Formula, Symmetry, Method, Result
Cd5ZnO6, P-3m1, LDA, unit cell volume (12 atoms) 142.4 Å³; volume per atom 11.86 Å³
Bi₂Sn₆AuPt, C2, r2SCAN+rVV10, unit cell volume 509.8 Å³; number of formula units Z 2
titanium orthosilicate, P2, MACE-MPA-0+D3(BJ) (machine-learned potential), unit cell volume (Z = 3) 300.7 Å³
WZrBaN₄, P2₁2₁2₁, r2SCAN, unit cell volume 454.4 Å³; number of atoms in the cell 28
Hg₃Mg₃S₄Te₂, P3m1, HSE06, unit cell volume (Z = 1) 331.7 Å³
Al₂Ti₃Y₃C₂, P4mm, PBE, unit cell volume 187.7 Å³; number of formula units Z 1
Mn₂Ge, P6₃/mmc, r2SCAN+rVV10, unit cell volume (Z = 2) 81.31 Å³
Cd4HgS2Te3, Cm, PBEsol, unit cell volume 604.6 Å³; number of formula units Z 2